Simulation summary

We ran PBEsol on La2Zn2SiGe (space group C2/m) and found that its unit cell volume is 528.4 Å³, its number of formula units Z is 4 and its volume per atom is 22.02 Å³. We ran r²SCAN on Hf3O12Pb4Ti (space group Cm) and found that its unit cell volume (40 atoms) is 559.6 Å³. We ran PBEsol on Hf4GeSiN8 (space group C2/m) and found that its unit cell volume (28 atoms) is 329.6 Å³. We ran PBE on Sr2Zr2O3Te3 (space group Pmmm) and found that its unit cell volume is 252.3 Å³ and its number of atoms in the cell is 10. We ran MS-PBEl on FPdSe2 (space group C222_1) and found that its unit cell volume is 309.4 Å³ and its number of atoms in the cell is 16. When O4RuTi (space group P-42_1m) is calculated with PBEsol, the unit cell volume (12 atoms) is 124.0 Å³. When MgI2·8H2O (space group Cmce) is calculated with r2SCAN+rVV10, the unit cell volume (Z = 4) is 1240 Å³. When Ti2Ta5 (space group R-3m) is calculated with PBEsol, the unit cell volume (hexagonal axes, Z = 3) is 363.1 Å³. We ran HSE06 on cubic spinel O4SiZn2 and found that its unit cell volume is 542.1 Å³ and its number of formula units Z is 8. When InNaTe (space group Cmcm) is calculated with r²SCAN, the unit cell volume is 383.5 Å³ and the number of atoms in the cell is 12. We ran RPBE on BO2Rb (space group R-3c) and found that its unit cell volume (hexagonal axes, Z = 18) is 1344 Å³. When Cu3SSe3Ta (space group R3m) is calculated with PET-OMat-S+D3(BJ) (machine-learned potential), the unit cell volume (hexagonal axes, 24 atoms) is 505.5 Å³. When CuPd2Sn (space group Fm-3m) is calculated with PBEsol, the unit cell volume (Z = 4) is 242.2 Å³. When wurtzite SZn (space group P6_3mc) is calculated with PBEsol, the unit cell volume is 77.00 Å³, the number of formula units Z is 2 and the volume per atom is 19.25 Å³. When Al2SSe (space group P-6m2) is calculated with PBE+D3(BJ), the unit cell volume (8 atoms) is 183.6 Å³. We ran r2SCAN+D3(BJ) on BrCCuO (space group Pmn2_1) and found that its unit cell volume is 156.3 Å³ and its number of formula units Z is 2.